Calculated properties

## amorphous silicon-hydrogen (92 at.% Si and 8 at.% H, 2.391 g/cm3)
r²SCAN+rVV10 results
remark: a learned potential made the glass; this method failed its lab check; its conductivities tend to be low
Allen-Feldman thermal conductivity (600 K): 0.782 W/(m K)

## pyrochlore yttrium dititanate (#227), structure from r2SCAN relaxation
PBE0 results
calculated least direct gap: 5.25 eV